{"formula": "tetragonal NbRh", "sg": "P4/mmm, tetragonal", "xc": "DFT (PBEsol)", "volume of the conventional unit cell (2 atoms) [Å³]": 30.64}
{"formula": "orthorhombic InB6N4As3", "sg": "Imm2, orthorhombic", "xc": "PET-OMat-S (machine-learned potential)", "unit cell volume (Z = 2) [Å³]": 290.6}
{"formula": "TiRuCoGe", "sg": "F-43m", "xc": "PET-OMat-S (machine-learned potential)", "cell volume V [Å³]": 214.9, "number of formula units Z": 4}
{"formula": "Sc2GeN", "sg": "R-3m", "xc": "r2SCAN meta-GGA", "volume of the unit cell (hexagonal axes) [Å³]": 183.8, "number of formula units Z": 3, "volume per atom [Å³]": 15.32}
{"formula": "Sn2GeSe3", "sg": "P-3m1", "xc": "PET-OMAD-S (machine-learned potential)", "volume of the unit cell (6 atoms) [Å³]": 147.4}
{"formula": "tetragonal Sc2Ir4SnGe", "sg": "P4/nmm, tetragonal", "xc": "DFT (PBEsol)", "volume of the conventional unit cell [Å³]": 249.4, "number of formula units Z": 2, "volume per atom [Å³]": 15.59}
{"formula": "tetragonal HfGeS", "sg": "P4/nmm, tetragonal", "xc": "DFT-LDA", "unit cell volume [Å³]": 98.90, "number of atoms in the cell": 6}
{"formula": "Y2TaPO8", "sg": "Cm", "xc": "MACE-MPA-0 (machine-learned potential)", "unit cell volume (Z = 2) [Å³]": 286.1}
{"formula": "tetragonal NaMgAs", "sg": "P4/nmm, tetragonal", "xc": "DFT (PBE)", "volume of the conventional unit cell (Z = 2) [Å³]": 142.5, "volume per atom [Å³]": 23.74}
{"formula": "monoclinic HfOCl2", "sg": "P2_1/m, monoclinic", "xc": "r2SCAN+rVV10", "unit cell volume [Å³]": 150.7, "number of atoms in the cell": 8}
{"formula": "cubic TaPtAl", "sg": "F-43m, cubic", "xc": "EAM (force field)", "unit cell volume (12 atoms) [Å³]": 227.4}
{"formula": "tetragonal CaMgAg", "sg": "I4mm, tetragonal", "xc": "HSE06 hybrid DFT", "volume of the unit cell (Z = 2) [Å³]": 150.0}
{"formula": "Ba2ZrGeO6", "sg": "Fm-3m", "xc": "PET-MAD-S 1.6 (machine-learned potential)", "unit cell volume (40 atoms) [Å³]": 529.4, "volume per atom [Å³]": 13.23}
{"formula": "tetragonal MgScGa6", "sg": "P4/mmm, tetragonal", "xc": "PET-OMat-S (machine-learned potential)", "volume of the conventional unit cell (Z = 1) [Å³]": 145.6}
{"formula": "NaVI4", "sg": "P-1", "xc": "r2SCAN+U+rVV10", "unit cell volume (Z = 1) [Å³]": 208.5}
{"formula": "tetragonal BaZnSbF", "sg": "P4/nmm, tetragonal", "xc": "r2SCAN+rVV10", "unit cell volume [Å³]": 189.6, "number of formula units Z": 2, "volume per atom [Å³]": 23.70}